Simulation summary

skutterudite Os$_4$P$_{12}$Pr, 189Os nuclear gamma resonance (NGR) spectrum
functional: DFT (r2SCAN)
Os isomer shift relative to a ¹⁸⁹Ir source: 0.02 mm/s

MgO$_6$OsSr (#149), 189Os nuclear gamma resonance (NGR) spectrum
functional: DFT (r2SCAN)
Os isomer shift relative to a ¹⁸⁹Ir source: -2.84 mm/s